glassy O-Ge (33.3 at.% Ge, balance O), Ge-site Bi, mean over sites / DFT-HSE06 (remark: this method failed its lab check; a learned potential made the glass; often metastable) / transition level above valence band (-1/-2): 6.24 eV / transition level below conduction band (-1/-2): -0.98 eV
Rh2O3(II)-type aluminum oxide, Al-site Mn / r2SCAN with HSE06 band edges (remark: further charges may be stable) / transition level above valence band (+1/0): 2.99 eV / transition level below conduction band (+1/0): 4.50 eV / transition level above valence band (0/-1): 4.13 eV / transition level below conduction band (0/-1): 3.36 eV
chalcopyrite ZnSiP2 (space group I-42d), interstitial H / DFT-HSE06 / transition level above valence band (+1/-1): 1.34 eV / transition level below conduction band (+1/-1): 0.65 eV
ScSbSe3 (space group R3m), Mg on Sc's site / DD-RSH-CAM / transition level above valence band (0/-1): 0.01 eV / transition level below conduction band (0/-1): 1.25 eV
GeAs2O4 (space group P21/c), interstitial As / r2SCAN with HSE06 band edges (remark: further charges may be stable) / transition level above valence band (+3/+2): 0.60 eV / transition level below conduction band (+3/+2): 3.38 eV / transition level above valence band (+2/+1): 1.14 eV / transition level below conduction band (+2/+1): 2.84 eV / transition level above valence band (+1/0): 1.45 eV / transition level below conduction band (+1/0): 2.53 eV
LaTa3O9 (space group Pnma), Cl on O's site, site 4c at 0.44 0.25 0.52 / r2SCAN with HSE06 band edges (remark: further charges may be stable) / transition level above valence band (+1/-1): 3.80 eV / transition level below conduction band (+1/-1): 0.50 eV
germanium, C–C defect pair (C_Ge–C_Ge) / DFT-r2SCAN / transition level above valence band (0/-1): 0.19 eV / transition level above valence band (-1/-2): 0.45 eV / transition level above valence band (-2/-3): 0.49 eV
Bi2W2O9 (space group Pbcn), N on O's site, site 8d at 0.09 0.47 0.99 / r2SCAN with HSE06 band edges / transition level above valence band (+3/+2): 0.85 eV / transition level below conduction band (+3/+2): 2.71 eV
KTbS2 (space group R-3m), K self-interstitial / DFT-HSE06 (remark: 4f levels left out) / transition level above valence band (+1/0): 3.13 eV / transition level below conduction band (+1/0): 0.06 eV
zinc thioaluminate (space group Fd-3m), Al antisite on the Zn site / DD-RSH-CAM (remark: further charges may be stable) / transition level above valence band (+1/-1): 3.76 eV / transition level below conduction band (+1/-1): 0.10 eV
m-hafnia, Lu–S defect pair (Lu_Hf–S_O) / DFT-r2SCAN (remark: a level of Lu_Hf–S_O may be missing) / transition level above valence band (+3/+1): 0.93 eV / transition level above valence band (+1/-1): 1.51 eV
AgCd2GaSe4 (space group I-42m), Cd vacancy / DFT-HSE06 (remark: further charges may be stable) / transition level above valence band (-1/-2): 0.59 eV / transition level below conduction band (-1/-2): 0.85 eV
CsSmSiS4 (space group P212121), Sm-site Mg / r2SCAN+rVV10 with HSE06 band edges (remark: 4f levels left out) / transition level above valence band (+1/-1): 1.14 eV / transition level below conduction band (+1/-1): 2.68 eV
Ta9VO25 (space group I-4), interstitial V / r2SCAN with HSE06 band edges (remark: further charges may be stable) / transition level above valence band (+5/+4): 0.67 eV / transition level below conduction band (+5/+4): 3.38 eV / transition level above valence band (+4/+3): 1.91 eV / transition level below conduction band (+4/+3): 2.14 eV / transition level above valence band (+3/+2): 3.37 eV / transition level below conduction band (+3/+2): 0.68 eV
hexagonal boron nitride, N antisite on the B site / DFT-HSE06 (remark: further charges may be stable) / transition level above valence band (+2/+1): 0.05 eV / transition level below conduction band (+2/+1): 5.46 eV / transition level above valence band (+1/0): 1.91 eV / transition level below conduction band (+1/0): 3.61 eV
gallium(III) nitride, Ga-site Be / DD-RSH-CAM / transition level above valence band (0/-1): 1.09 eV / transition level below conduction band (0/-1): 2.54 eV; vs measured: GaN (P63mc): defect level above the valence band = 113 meV (for Be, acceptor); GaN (wurtzite, P63mc): defect level above the valence band = 250 meV, or 0.25 eV (for Be, acceptor, Ga site)
DyNbO4 (space group I41/a), N on O's site / DFT-HSE06 (remark: further charges may be stable; 4f levels left out) / transition level above valence band (+3/+2): 1.83 eV / transition level below conduction band (+3/+2): 3.62 eV / transition level above valence band (+2/+1): 1.86 eV / transition level below conduction band (+2/+1): 3.59 eV / transition level above valence band (+1/-1): 1.99 eV / transition level below conduction band (+1/-1): 3.47 eV
alpha-BeI2 (space group Ibam), Li on Be's site / DFT-HSE06 (remark: further charges may be stable) / transition level above valence band (0/-1): 0.62 eV / transition level below conduction band (0/-1): 4.16 eV
Cu2In2Te3S (space group C2), H interstitial / r2SCAN+rVV10 with HSE06 band edges / transition level above valence band (+1/-1): 0.63 eV / transition level below conduction band (+1/-1): 0.36 eV
2H-SnS2 (space group P-3m1), Sn on S's site / r2SCAN+rVV10 with HSE06 band edges (remark: further charges may be stable) / transition level above valence band (+4/+2): 1.47 eV / transition level below conduction band (+4/+2): 0.85 eV / transition level above valence band (+2/0): 1.76 eV / transition level below conduction band (+2/0): 0.56 eV / transition level above valence band (0/-1): 2.27 eV / transition level below conduction band (0/-1): 0.05 eV
Cu2CdGeTe3S (space group Cm), Cu-site Co / DFT-HSE06 / transition level above valence band (+1/0): 0.45 eV / transition level below conduction band (+1/0): 0.31 eV
B-niobium(V) oxide (space group C2/c), Nb-site Si / r2SCAN with HSE06 band edges / transition level above valence band (+3/-1): 1.53 eV / transition level below conduction band (+3/-1): 2.54 eV
YAlF6 (space group Fm-3m), F self-interstitial / DFT-HSE06 / transition level above valence band (+1/0): 0.39 eV / transition level below conduction band (+1/0): 9.17 eV / transition level above valence band (0/-1): 2.94 eV / transition level below conduction band (0/-1): 6.62 eV
Mg2SnSiP4 (space group I-4), Sn-site Sb / r2SCAN with HSE06 band edges / transition level above valence band (+1/0): 1.70 eV / transition level below conduction band (+1/0): 0.65 eV / transition level above valence band (0/-1): 2.10 eV / transition level below conduction band (0/-1): 0.24 eV
CuZnGaSe3 (space group Cm), Ga antisite on the Zn site / r2SCAN with HSE06 band edges / transition level above valence band (+1/0): 1.18 eV / transition level below conduction band (+1/0): 0.01 eV
Hg4BeSe5 (space group I-4), Be self-interstitial / r2SCAN+rVV10 with HSE06 band edges (remark: further charges may be stable) / transition level above valence band (+2/+1): 0.61 eV / transition level below conduction band (+2/+1): 0.01 eV / transition level above valence band (+1/0): 0.62 eV / transition level below conduction band (+1/0): 0.00 eV
ZnAlPSe (space group R3m), P on Se's site / r2SCAN with HSE06 band edges / transition level above valence band (0/-1): 0.28 eV / transition level below conduction band (0/-1): 2.63 eV
Ba2VN3 (space group Cmce), vanadium-site Ni / r2SCAN with HSE06 band edges / transition level above valence band (+2/+1): 0.43 eV / transition level below conduction band (+2/+1): 1.97 eV / transition level above valence band (+1/0): 1.54 eV / transition level below conduction band (+1/0): 0.86 eV / transition level above valence band (0/-2): 1.69 eV
SrSiO3 (space group Pm-3m), interstitial Si / DFT-HSE06 (remark: further charges may be stable) / transition level above valence band (+4/+2): 1.75 eV / transition level below conduction band (+4/+2): 2.96 eV / transition level above valence band (+2/+1): 4.67 eV / transition level below conduction band (+2/+1): 0.04 eV / transition level above valence band (+1/0): 4.70 eV / transition level below conduction band (+1/0): 0.01 eV
Ba2GeAs2 (space group P21/c), S on As's site, site 4e at 0.24 0.6 0.66 / DD-RSH-CAM (remark: further charges may be stable) / transition level above valence band (+1/-1): 0.80 eV / transition level below conduction band (+1/-1): 0.20 eV
Sr3SbBO3 (space group P63/mmc), Tb on Sr's site, site 2b at 0 0 0.25 / r2SCAN with HSE06 band edges (remark: further charges may be stable; 4f levels left out) / transition level above valence band (+1/0): 2.40 eV / transition level below conduction band (+1/0): 0.53 eV
rocksalt lanthanum phosphide, P vacancy / DFT-HSE06 (remark: further charges may be stable) / transition level above valence band (+3/+2): 0.13 eV / transition level below conduction band (+3/+2): 0.00 eV / transition level above valence band (+2/+1): 0.13 eV / transition level below conduction band (+2/+1): 0.00 eV / transition level above valence band (+1/0): 0.13 eV / transition level below conduction band (+1/0): 0.00 eV